Computed values

Task: estimate the r2SCAN+U result for BaF₇FeMn (P2₁/c).
Answer: effective density of valence states at 300 K 1.1e+21 per cm³, distance to the next valence band of its spin 0.00 eV and distance to the valence top of the other spin 2.13 eV

Q: What does DFT (r2SCAN) give for a neutral Mg-site vacancy in Ge₆La₄Mg₇ (C2/m) (site 2a at 0 0 0, Mg-rich)?
A: The unrelaxed formation energy is 0.75 eV and the change of net moment is -2 μB.

Task: estimate the r2SCAN+rVV10 and r2SCAN result for KLaSiS4 (P21).
Answer: electron Frohlich coupling 3.92, electron polaron binding 104 meV, electron polaron mass 3.8 m_e and mean longitudinal polar phonon 25 meV

Q: What does DFT (LDA) give for Cd₃HgTe₆Zn₂ (P3m1) (remark: doubtful: the gap is so narrow that the bands may be crossed or inverted)?
A: The calculated smallest direct gap is 0.046 eV.

Q: What does DFT (r2SCAN) give for BaBiNa (P-62m)?
A: The lattice thermal conductivity in its best direction at 300 K by the Boltzmann equation in r2SCAN is 2.17 W/(m K).

Task: estimate the B3LYP result for T′-neodymium copper oxide.
Answer: formation energy -2.82 eV per atom

Q: What does DFT (r2SCAN) give for lead silicofluoride (PbSiF₆) (R-3m)?
A: The bulk modulus is 74 GPa.

Task: estimate the r2SCAN+rVV10 result for W2MoSe6 (P-6m2).
Answer: mean Bader basin volume (W) 14.2 Å³, mean Bader basin volume (Mo) 13.8 Å³ and mean Bader basin volume (Se) 24.9 Å³

Task: estimate the DFT (PBEsol) result for Li₂S₃SeTa₂ (P3m1).
Answer: elastic constant C13 41.63 GPa, elastic constant C33 130.6 GPa, elastic constant C44 51.46 GPa, Poisson's ratio (Hill average) 0.214, longitudinal speed of sound in a polycrystal 4.850 km/s and transverse speed of sound in a polycrystal 2.926 km/s

Task: estimate the r2SCAN+rVV10 result for Ba₃OSb₄ (P2₁/c).
Answer: electrons per atom (filled shells, O 2p) 5.2 and band centre from the valence band top (filled shells, O 2p) -2.73 eV

Q: What does HSE06@PBE give for SSeSnZn (R3m)?
A: The calculated band gap is 1.39 eV.

Task: estimate the r2SCAN with HSE06 band edges result for antisite Ta on the Li sublattice in β-trilithium tantalate (C2/c) (site 8f at 0.04 0.1 0.13) (remark: further charges may be stable).
Answer: transition level above valence band (-3/-4) 5.85 eV

Task: estimate the SevenNet-l3i5 (machine-learned potential) result for Cd₃S₇Zn₄ (R3m).
Answer: bulk modulus 62 GPa

Q: What does DFT (PBEsol) give for NaLi3PtO4 (P1) (Cm order with 38% unlike pairs)?
A: The volume is 11.4 Å³ per atom.

Task: estimate the hybrid DFT (HSE06) result for Ba2AuCuAs2 (P-6m2) (remark: doubtful: it includes the strain energy of another functional's geometry).
Answer: formation energy -0.98 eV per atom

Task: estimate the DFT (r2SCAN) result for Sr2CuGa3Al4 (P-4m2).
Answer: reflectance (450 nm) 58 %, reflectance (550 nm) 56 %, reflectance (633 nm) 55 % and reflectance (650 nm) 53 %

Q: What does DFT (r2SCAN) give for Co₄Fe₃ (I4/mmm)?
A: The density is 8.45 g/cm³, the energy above competing phases is -1 meV/atom, the cohesive energy is 4.89 eV/atom and the states at Fermi level is 0.37 per eV per atom.

Q: What does the RPA on formation and cohesion (on r2SCAN's orbitals) give for BaPd₂Zn₃ (P6/mmm)?
A: The formation energy by the RPA is -0.50 eV per atom and the cohesive energy by the RPA is 2.55 eV per atom.

Task: estimate the DFT (r2SCAN) result for Fe₁₀HfZr (Pmmm).
Answer: mean Bader charge (Hf) 1.61 e, mean Bader charge (Zr) 1.61 e and mean Bader charge (Fe) -0.32 e

Q: What does MS0 give for a neutral Zr vacancy (site 2 of 2) in Zr4C2SbAs (P-6m2) (32-atom cell, from the pure elements) (remark: doubtful: it includes the strain energy of another functional's geometry)?
A: The formation energy is 4.21 eV.

Q: What does r2SCAN with HSE06 band edges give for Ba replacing K in KP₃Zn₄ (R-3m) (in the growth that favours it most) (remark: further charges may be stable)?
A: The formation energy with Fermi level at valence band top (charge +1) is 0.11 eV and the formation energy with Fermi level at valence band top (charge 0) is 1.30 eV.

Task: estimate the DFT (r2SCAN) result for Hf₄MnRu₃ (P4/mmm).
Answer: states at Fermi level with spin-orbit coupling 0.43 per eV per atom and cohesive energy with spin-orbit coupling 6.36 eV/atom

Task: estimate the DFT (r2SCAN) result for the C₂GdO₄Ti₄ (001) surface (P2/m).
Answer: work function 2.81 eV

Q: What does DFT (r2SCAN) give for Nb2Si (P-62m)?
A: The mean Bader basin volume (Nb) is 15.7 Å³ and the mean Bader basin volume (Si) is 18.1 Å³.

Q: What does r2SCAN+rVV10 give for SSeSn₂ (P2₁/m) (at 300 K)?
A: The frequency below which heat is carried (50%) is 42 cm-1 and the frequency below which heat is carried (90%) is 142 cm-1.

Task: estimate the PBEsol+DMFT result for CaGeRh₃Sn (P-6m2).
Answer: largest lasting moment of a d shell in the paramagnet 0.040 μB, largest instantaneous moment of a d shell 1.123 μB and mass enhancement of the quasiparticles 1.089

Q: What does DFT (r2SCAN) give for Ag₂LaMg₂ (I4/mmm)?
A: The permittivity at 633 nm (ε1) is -11 and the permittivity at 633 nm (ε2) is 12.

Q: What does r2SCAN+rVV10 with HSE06 band edges give for 1L HfSe₂ contacted by NiTe₂ (remark: this method failed a lab check: a barrier's change between two contacts, against spectra)?
A: The electron barrier is 0.247 eV and the hole barrier is 0.889 eV.

Q: What does r2SCAN+U give for NiO₆Sr₂Te (P2₁/c) (at 600 K)?
A: The lattice thermal conductivity within one 100 nm grain (a) is 1.4 W/(m K), the lattice thermal conductivity within one 100 nm grain (b) is 1.4 W/(m K) and the lattice thermal conductivity within one 100 nm grain (c) is 1.2 W/(m K).

Q: What does r2SCAN+rVV10 give for a random substitutional alloy of SnS₀.₇₅Te₀.₂₅ (Pnma)?
A: The volume is 26.8 Å³ per atom.

Task: estimate the DFT (r2SCAN) result for 3R-moly disulfide.
Answer: Frohlich mass (hole) 0.74 m_e and Frohlich mass (electron) 0.70 m_e

Task: estimate the DFT (r2SCAN) result for GeIn₃Na₃O₈ (R-3m).
Answer: electrons per atom (filled shells, Ge 4p) 1.0, band centre from the valence band top (filled shells, Ge 4p) -3.53 eV, electrons per atom (filled shells, O 2p) 5.0 and band centre from the valence band top (filled shells, O 2p) -1.81 eV